First-principles data

| compound | space group | theory | result |
|---|---|---|---|
| ordered Y2Si0.5Ge0.5Se | No. 65 | PET-OMat-S (machine-learned potential) | bulk modulus 70 GPa |
| (001)-oriented SbTeBr surface | No. 62 | r²SCAN+rVV10 | surface energy 0.28 J/m2 |
| Ca2Mn(BO3)2 | No. 12 | r²SCAN+SOC | magnetic anisotropy constant 0.0076 MJ/m³ |
| orthorhombic InPO4(011) on top of cubic ZrO2(110) | - | r²SCAN+rVV10 | work of separation 1.40 J/m²; shortest distance across 2.01 Å; interface dipole 1.82 eV |
| FeAl | Pm-3m | BLYP | elastic constant C33 230 GPa; elastic constant C44 115 GPa; elastic constant C66 115 GPa |
| Ti3Fe2Ag | No. 123 | r2SCAN | volume 14.7 Å³/atom |
| MoCrNi2 | No. 139 | r2SCAN | states at the Fermi level per eV per atom of its element (Mo 4d) 0.85; states at the Fermi level per eV per atom of its element (Cr 3d) 0.89; states at the Fermi level per eV per atom of its element (Ni 3d) 0.74 |
| Y2NiGa8 | No. 123 | r2SCAN | states at the Fermi level 0.32 per eV per atom |